DFT results

Bi2CrSe4 (space group C2/m, #12) by r2SCAN+rVV10 -> calculated band gap 0.00 eV
Cr3KTe3 (space group P6_3/m, #176) by DFT (r2SCAN) -> electron mass (in the ab plane) 2.6 m_e, electron mass (along c) 0.38 m_e